DFT results

Within DFT-r2SCAN, AuIr₂Y₃Zn₃ (P6̄2m) is found to have a 450 nm reflectance of 55 %, a 550 nm reflectance of 52 %, a 633 nm reflectance of 61 % and a 650 nm reflectance of 64 %.
Mo₂TaW (P4/mmm) was studied in DFT-r2SCAN, where its 450 nm reflectance equals 53 %, its 550 nm reflectance equals 52 %, its 633 nm reflectance equals 58 % and its 650 nm reflectance equals 59 %.
Within DFT-r2SCAN, AuCu3-type Ge₃U is found to have a 450 nm reflectance of 61 %, a 550 nm reflectance of 63 %, a 633 nm reflectance of 64 % and a 650 nm reflectance of 64 %.
Ca3Pd2Ga4 (C2/m) was studied in DFT-r2SCAN, where its 450 nm reflectance equals 60 %, its 550 nm reflectance equals 62 %, its 633 nm reflectance equals 62 % and its 650 nm reflectance equals 62 %.
Within DFT-r2SCAN, AlGe₃La₂ (Pmm2) is found to have a 450 nm reflectance of 45 %, a 550 nm reflectance of 52 %, a 633 nm reflectance of 62 % and a 650 nm reflectance of 63 %.
Within DFT-r2SCAN, BIr₂Rh₄Sc₂ (I4/mmm) is found to have a 450 nm reflectance of 56 %, a 550 nm reflectance of 47 %, a 633 nm reflectance of 48 % and a 650 nm reflectance of 51 %.
MgSnSr₂ (Fm3̄m) was studied in DFT-r2SCAN, where its 450 nm reflectance equals 66 %, its 550 nm reflectance equals 54 %, its 633 nm reflectance equals 51 % and its 650 nm reflectance equals 51 %.
Cu₆Si₂Zr (P4/mmm) was studied in DFT-r2SCAN, where its 450 nm reflectance equals 51 %, its 550 nm reflectance equals 47 %, its 633 nm reflectance equals 52 % and its 650 nm reflectance equals 56 %.
Within DFT-r2SCAN, BaLa3Ru (C2/m) is found to have a 450 nm reflectance of 52 %, a 550 nm reflectance of 52 %, a 633 nm reflectance of 54 % and a 650 nm reflectance of 54 %.
Within DFT-r2SCAN, As₄Ni₃PdSr₂ (P4̄m2) is found to have a 450 nm reflectance of 26 %, a 550 nm reflectance of 46 %, a 633 nm reflectance of 59 % and a 650 nm reflectance of 60 %.
Within DFT-r2SCAN, Ge₃Rh₆SiY (P6̄m2) is found to have a 450 nm reflectance of 52 %, a 550 nm reflectance of 49 %, a 633 nm reflectance of 55 % and a 650 nm reflectance of 56 %.
Within r2SCAN+rVV10, Bi₃Te (Pmmn) is found to have a 450 nm reflectance of 92 %, a 550 nm reflectance of 92 %, a 633 nm reflectance of 92 % and a 650 nm reflectance of 92 %.